Computed values

| Formula | Space group | System | Theory | Remark | Result |
|---|---|---|---|---|---|
| zircon-type hafnium silicate | - | defect pair of a Ti substitutional on Hf and a missing Hf atom (Ti(Hf)–v(Hf)) | PBE0 | Ti_Hf–v_Hf(-4) may not be converged; v_Hf(-4) may not be converged | binding energy of the complex for Ti(Hf)[0] + v(Hf)[4−] → (Ti(Hf)–v(Hf))[4−] (positive if bound) 0.57 eV |
| zinc-blende ZnSe | F-43m, No. 216 | defect pair of a N substitutional on Se and a missing Zn atom (N(Se)–v(Zn)) | HSE06 hybrid DFT | the host may rearrange around N_Se–v_Zn(+1); N_Se–v_Zn can rearrange into a lower defect; the host may rearrange around v_Zn(+1) | binding energy of the complex for p-type limit, E_F = E_v (positive if bound) 1.59 eV |
| wurtzite gallium nitride | - | defect pair of an As substitutional on N and the N self-interstitial (As(N)–N(i)) | HSE06 hybrid DFT | As_N–N_i(-1) is lower with its parts further apart | binding energy of the complex for As(N)[0] + N(i)[1−] → (As(N)–N(i))[1−] (positive if bound) -0.43 eV |
| bixbyite yttrium oxide | - | defect pair of a Hf substitutional on Y and a Zr substitutional on Y (Hf(Y)–Zr(Y)) | HSE06 hybrid DFT | - | binding energy of the complex for Hf(Y)[1+] + Zr(Y)[1+] → (Hf(Y)–Zr(Y))[2+] (positive if bound) -0.30 eV; binding energy of the complex for Hf(Y)[1+] + Zr(Y)[0] → (Hf(Y)–Zr(Y))[1+] (positive if bound) 0.01 eV; binding energy of the complex for Hf(Y)[0] + Zr(Y)[0] → (Hf(Y)–Zr(Y))[0] (positive if bound) 0.26 eV; binding energy of the complex for Hf(Y)[0] + Zr(Y)[1−] → (Hf(Y)–Zr(Y))[1−] (positive if bound) 0.17 eV |
| HZO | Pc, No. 7 | defect pair of a Ga substitutional on Hf and a Si substitutional on Hf (Ga(Hf)–Si(Hf)), ordered alloy | r2SCAN meta-GGA | the host may rearrange around Ga_Hf–Si_Hf(+1) | binding energy of the complex for Ga(Hf)[0] + Si(Hf)[1+] → (Ga(Hf)–Si(Hf))[1+] (positive if bound) 0.52 eV |
| hexagonal La2O3 | P-3m1 | Hf on La's site next to Hf on La's site | HSE06 hybrid DFT | - | binding energy of the complex for E_F = E_v + E_g/2 (positive if bound) 0.19 eV |
| α-alumina | R-3c, No. 167 | defect pair of a C substitutional on Al and a H interstitial (C(Al)–H(i)) | PBE0 | - | binding energy of the complex for C(Al)[1−] + H(i)[1+] → (C(Al)–H(i))[0] (positive if bound) 4.08 eV |
| 2H-molybdenum disulfide | - | defect pair of a W substitutional on Mo and a missing S atom (W(Mo)–v(S)) | r2SCAN meta-GGA | - | binding energy of the complex for W(Mo)[0] + v(S)[0] → (W(Mo)–v(S))[0] (positive if bound) -0.03 eV; binding energy of the complex for W(Mo)[0] + v(S)[1−] → (W(Mo)–v(S))[1−] (positive if bound) -0.05 eV |
| monoclinic HfO2 | P21/c | Ca on Hf's site next to Ca on Hf's site | PBE0 | - | binding energy of the complex for Ca(Hf)[2−] + Ca(Hf)[2−] → (Ca(Hf)–Ca(Hf))[4−] (positive if bound) -0.77 eV |
| wurtzite AlN | P63mc | Ga on Al's site next to Li on Al's site | HSE06 hybrid DFT | - | binding energy of the complex for Ga(Al)[0] + Li(Al)[1+] → (Ga(Al)–Li(Al))[1+] (positive if bound) 0.00 eV; binding energy of the complex for Ga(Al)[0] + Li(Al)[0] → (Ga(Al)–Li(Al))[0] (positive if bound) 0.02 eV; binding energy of the complex for Ga(Al)[0] + Li(Al)[1−] → (Ga(Al)–Li(Al))[1−] (positive if bound) 0.00 eV; binding energy of the complex for Ga(Al)[0] + Li(Al)[2−] → (Ga(Al)–Li(Al))[2−] (positive if bound) -0.01 eV |
| tetragonal rutile tin dioxide | - | defect pair of a Sb substitutional on Sn and a Zn substitutional on Sn (Sb(Sn)–Zn(Sn)) | PBE0 | - | binding energy of the complex for Sb(Sn)[1+] + Zn(Sn)[1+] → (Sb(Sn)–Zn(Sn))[2+] (positive if bound) -0.21 eV; binding energy of the complex for Sb(Sn)[1+] + Zn(Sn)[0] → (Sb(Sn)–Zn(Sn))[1+] (positive if bound) 0.22 eV; binding energy of the complex for Sb(Sn)[1+] + Zn(Sn)[1−] → (Sb(Sn)–Zn(Sn))[0] (positive if bound) 0.73 eV; binding energy of the complex for Sb(Sn)[1+] + Zn(Sn)[2−] → (Sb(Sn)–Zn(Sn))[1−] (positive if bound) 1.02 eV |
| bixbyite In2O3 | Ia-3 | Mg on In's site next to a vacancy of In | PBE0 | the host may rearrange around Mg_In–v_In(+1); the host may rearrange around v_In(+1) | binding energy of the complex for Mg(In)[0] + v(In)[1+] → (Mg(In)–v(In))[1+] (positive if bound) 1.13 eV |